HfN4Pb2Ti (Cm), (1+1) SL by PET-OMat-S (machine-learned potential) → G_VRH 33.81 GPa, modulus of elasticity (Hill average) 88.35 GPa, highest zone-center phonon frequency of the computed cell 781.0 cm⁻¹, νH 0.306, polycrystalline longitudinal elastic wave velocity vl 3.801 km s⁻¹, speed of sound (shear waves, polycrystal) 2.008 km s⁻¹